Computed values

crystal; space group; system; theory; remark; result
orthorhombic BaCaSb2Zn; Cmc21; -; AK13; -; hole effective mass m_h* harmonically averaged over directions 0.463 m0
tetragonal O8TaTi2Y; I-4m2; -; LDA; -; hole effective mass m_h* harmonically averaged over directions 4.208 m0
orthorhombic HgMgS2; Pmn21; -; MN15-L; doubtful; hole effective mass m_h* harmonically averaged over directions 0.668 m0
triclinic AlGa2InS4Se2; P1; -; r²SCAN; -; "hole effective mass m_h* harmonically averaged over directions 0.941 m0; maximum zone-centre phonon frequency ω_max of the modelled cell 429.7 1/cm; E_mix (ref. InGaS2Se and AlGaS2Se, both Cm) -1.952 meV/atom"
rhombohedral La2O6SbSc; R3; -; r²SCAN; doubtful; hole effective mass m_h* harmonically averaged over directions 4.163 m0
cubic BiIrSe; P213; -0.8% uniaxial strain parallel to [111]; GLLB-SC; -; hole effective mass m_h* harmonically averaged over directions 0.303 m0
tetragonal MoN4Na2Si; I-4; -; mBJ+SOC; doubtful; hole effective mass m_h* harmonically averaged over directions 2.086 m0
Ba4Si2Te7S; Pm; -; PBEsol; doubtful; hole effective mass m_h* harmonically averaged over directions 0.960 m0
monoclinic Al2Se5; C2/m; -; TASK; -; hole effective mass m_h* harmonically averaged over directions 0.871 m0
orthorhombic Ag4MgS8Si2Zn; Amm2; -; BLYP; doubtful; hole effective mass m_h* harmonically averaged over directions 1.072 m0
trigonal CdF6MnPb; P312; -; PBEsol; -; "hole effective mass m_h* harmonically averaged over directions 3.447 m0; max. atomic spin moment m_s 4.530 μB; MCA energy (positive for easy-axis anisotropy) -0.017 meV/atom; magnetocrystalline anisotropy constant K (K > 0 for an easy axis) -0.173 MJ/m³; m_L (most magnetic element) 0.002 μB"
monoclinic GaIn3S3Se; Pm; -; TASK; -; hole effective mass m_h* harmonically averaged over directions 0.814 m0
Ag4Ge2Te5S; Cm; -; HSE06; -; "hole effective mass m_h* harmonically averaged over directions 0.688 m0; E_mix (ref. Ag2GeS3 and Ag2GeTe3, both Cmc21) 22.58 meV/atom"
SnSi2O6; C222; -; SCAN; -; hole effective mass m_h* harmonically averaged over directions 1.950 m0
NbF5; P4/n; at 3 GPa; r2SCAN+D3(BJ); doubtful; hole effective mass m_h* harmonically averaged over directions 5.709 m0
Ca3Nb2O8; C2/m; -; vdW-DF-C09; doubtful: it relaxed to a cell whose proportions differ from the given one's by over 8%; hole effective mass m_h* harmonically averaged over directions 2.005 m0
γ-TeO2; P212121; +2% uniaxial strain along [001]; mBJ; -; "hole effective mass m_h* harmonically averaged over directions 3.247 m0; median optical transition energy E_med 7.713 eV"
monoclinic Ge2SSe3; C2; -; r²SCAN; doubtful; hole effective mass m_h* harmonically averaged over directions 0.545 m0
triclinic P4RuSn4; P1; -; PBEsol; -; hole effective mass m_h* harmonically averaged over directions 0.727 m0
monoclinic C2H6Hg; P21/c; P = 2 GPa; MS0; doubtful; hole effective mass m_h* harmonically averaged over directions 1.818 m0
trigonal Al2NP; P3m1; -; HSEsol; doubtful: the gap is so narrow that the bands may be inverted; hole effective mass m_h* harmonically averaged over directions 0.394 m0
orthorhombic GeMg2O4; Imma; -; r²SCAN; doubtful; hole effective mass m_h* harmonically averaged over directions 3.168 m0
Mg5Se2Te3; R3m; -; PBEsol; -; "hole effective mass m_h* harmonically averaged over directions 0.505 m0; G_H 12.59 GPa; Young's modulus (Voigt–Reuss–Hill average) 34.15 GPa; elastic modulus C11 60.07 GPa; elastic modulus C12 30.62 GPa"
trigonal AsB6N5; P31m; -; PBEsol; -; "hole effective mass m_h* harmonically averaged over directions 0.664 m0; G_H 281.4 GPa; Young's modulus (Voigt–Reuss–Hill average) 646.4 GPa; maximum zone-centre phonon frequency ω_max of the modelled cell 1026 1/cm; E_mix (ref. BN and BAs, both P63mc) 421.3 meV/atom; polycrystalline Poisson's ratio ν (Hill average) 0.148"